According to r²SCAN+U, V3Ga2O8 [C2/c] has a magnetic moment per atom of 0.1 μB per atom.
According to PBEsol+SOC, manganese(II) sulfide [I-4m2] has a magnetic moment per atom of 0.0 μB per atom.
According to HSE06, ReTa7Sr12O32 [P1] (remark: the magnetic order is undecided) has a magnetic moment per atom of 0.0 μB per atom.
At the r²SCAN level, MnTiP [Pnma] shows a magnetic moment per atom of 0.7 μB per atom.
At the r²SCAN level, Hf4CoCuAs2 [Pm] shows a magnetic moment per atom of 0.0 μB per atom.
At the r²SCAN level, AgCo4Nb3 [P3m1] shows a magnetic moment per atom of 0.8 μB per atom.
At the r²SCAN level, Ta5Ge [I-4] shows a magnetic moment per atom of 0.0 μB per atom.
According to r²SCAN, GaTi5Si2 [I4/mcm] has a magnetic moment per atom of 0.0 μB per atom.
According to r²SCAN+U, Ni4VO8PF2 [Cc] has a magnetic moment per atom of 0.0 μB per atom.
According to TM, CoPt8 [I4/mmm] has a magnetic moment per atom of 0.4 μB per atom.
At the r²SCAN level, double perovskite strontium copper tungstate shows a magnetic moment per atom of 0.0 μB per atom.
At the optB88-vdW level, Bi2Mn2Ba [I4/mmm] shows a magnetic moment per atom of 0.0 μB per atom.